Simulation summary

Within r2SCAN+rVV10, BaSrCaFeO6 [P4/nmm, #129] (remark: another spin order may be lower) is found to have a net moment per formula unit of 4.0 μB.
Within OFR2, FePdS2 [P-6m2, #187] (remark: another spin order may be lower) is found to have a magnetic moment of 1.21 μB/formula unit.
Within GGA-PBEsol, FeAg3F7 [Cmmm, #65] (remark: other calculations of this phase find no net moment) is found to have a magnetic moment of 4.01 μB/formula unit.
Within HSE06, BeGaB3O7 [Pnna, #52] is found to have a total magnetic moment per formula unit of 0.00 μB.